Calculated properties

Q: What does r2SCAN give for Zn3Au2Ca (space group P6/mmm, No. 191)?
A: The states at Fermi level with spin-orbit coupling is 0.36 per eV per atom.

Task: estimate the r2SCAN+rVV10 result for La4SrTe5 (space group I4/mmm, No. 139).
Answer: states at Fermi level with spin-orbit coupling 0.61 per eV per atom

Task: estimate the r2SCAN result for Zn3Pt2MgLa2 (space group Cm, No. 8).
Answer: states at Fermi level with spin-orbit coupling 0.41 per eV per atom and cohesive energy with spin-orbit coupling 3.77 eV/atom

Task: estimate the r2SCAN result for Hf2Pd2Ag (space group P4/mbm).
Answer: states at Fermi level with spin-orbit coupling 0.67 per eV per atom

Q: What does r2SCAN give for In5Ir2Ca (space group Immm, No. 71)?
A: The states at Fermi level with spin-orbit coupling is 0.43 per eV per atom.

Q: What does r2SCAN+rVV10 give for SnY6Te5 (space group C2/m, No. 12)?
A: The states at Fermi level with spin-orbit coupling is 0.47 per eV per atom.

Task: estimate the r2SCAN+rVV10 result for AmAuRaSe3 (space group Cmcm, No. 63).
Answer: states at Fermi level with spin-orbit coupling 0.65 per eV per atom

Q: What does r2SCAN give for PtPd5Fe2 (space group Pbam, No. 55)?
A: The states at Fermi level with spin-orbit coupling is 0.53 per eV per atom.

Q: What does r2SCAN give for MoRhIr6 (space group P-6m2)?
A: The states at Fermi level with spin-orbit coupling is 0.95 per eV per atom.

Q: What does r2SCAN+rVV10 give for In3Te (space group Pmmn, No. 59)?
A: The states at Fermi level with spin-orbit coupling is 0.37 per eV per atom.

Q: What does r2SCAN give for La5Zn2Te (space group I4/mcm)?
A: The states at Fermi level with spin-orbit coupling is 0.98 per eV per atom.

Q: What does r2SCAN give for AuNi3N (space group Pm-3m, No. 221)?
A: The states at Fermi level with spin-orbit coupling is 0.88 per eV per atom.